VFe14Al (space group Cmmm); DFT-r2SCAN; cell volume V: 381.1 Å³; number of formula units Z: 2